{"compound": "C₃Si₇", "space_group": "Imm2, #44", "method": "DFT (PBEsol)", "volume of the unit cell [Å³]": 283.2, "number of atoms in the cell": 20}
{"compound": "Ga₆IrTeSe", "space_group": "P6̄2c, #190", "method": "PET-MAD-S 1.6 (machine-learned potential)", "cell volume (18 atoms) [Å³]": 356.7}
{"compound": "In3AlN2Sb2", "space_group": "Amm2", "method": "PET-OMat-S (machine-learned potential)", "unit-cell volume [Å³]": 742.4, "number of atoms in the cell": 32, "volume per atom [Å³]": 23.20}
{"compound": "Li₂HgCd", "space_group": "Fm3̄m, #225", "method": "r2SCAN meta-GGA", "unit-cell volume (16 atoms) [Å³]": 282.9}
{"compound": "CdZn₄O₅", "space_group": "I4̄m2, #119", "method": "MACE-MPA-0 (machine-learned potential)", "conventional cell volume [Å³]": 264.7, "number of atoms in the cell": 20, "volume per atom [Å³]": 13.24}
{"compound": "B19 WIr", "method": "SCAN", "conventional cell volume (Z = 2) [Å³]": 57.85}
{"compound": "Sc₃Bi₂Te", "space_group": "C2/m, #12", "method": "r²SCAN+rVV10", "cell volume (24 atoms) [Å³]": 631.2, "volume per atom [Å³]": 26.30}
{"compound": "Y2ZnS4", "space_group": "Pnma", "method": "r2SCAN meta-GGA", "volume of the unit cell [Å³]": 672.6, "number of formula units Z": 4}